Calculated properties

* Be2H3BO5 (P1): GW (G₀W₀@r²SCAN) calculated smallest direct gap 8.843 eV
* AlAs3GaIn2P (Pmm2, No. 25): HSE06 hybrid DFT energy of formation -0.4 eV per atom
* AuCFeY2 (P4/mmm, No. 123): r²SCAN + SOC orbital moments (spins along c, Fe) 0.049 μB, orbital moments (spins along a, Au) -0.005 μB
* InLa4Pt (F-43m, No. 216): r2SCAN meta-GGA net spin moment (with spin-orbit coupling) 0.88 μB per formula unit
* Co5MnZn4 (P4/mmm, No. 123), double counting: fixed, bands: r2scan, kelvin: 600: r²SCAN+DMFT at 600 K with a fixed double counting magnetic ions' share of the states at the poorer edge of the gap by DMFT, taken as 0 if there is no gap or a wide band sets it 0.00 %, mean lasting moment of the Mn atoms by DMFT 2.77 μB
* AgInSeTe (Cc, No. 9): r²SCAN+rVV10 mean Bader charge (Ag) 0.24 e, mean Bader charge (In) 0.99 e, mean Bader charge (Te) -0.49 e, mean Bader charge (Se) -0.73 e
* Cs2O12W3Zr (C2, No. 5): r2SCAN meta-GGA energy of formation -2.6 eV per atom
* Co2Cu2Hf3Sb4 (P-4m2, No. 115): r2SCAN meta-GGA net moment 0.0 μB per atom
* La2Pt7 (R-3m): r2SCAN meta-GGA mean Bader charge (La) 1.69 e, mean Bader charge (Pt) -0.48 e
* L21 AlFe2Ta, +2.4% biaxial strain in the (110) plane, other dimensions held: HSE12s calculated smallest direct gap 1.672 eV
* Al4Si3GeP4 (Cm): HSE06 hybrid DFT hole mass (harmonic mean over directions) 0.284 m_e, shear modulus (Hill average) 54.10 GPa, Young's modulus (Hill average) 135.0 GPa, highest zone-centre vibration of the computed cell 496.8 cm⁻¹, energy of mixing from AlSiP and AlGeP in the R3m structure 8.158 meV/atom, Poisson's ratio (Hill average) 0.248
* F6HgTl (P-1, No. 2): r²SCAN+rVV10 distance to the next valence band of its spin 0.20 eV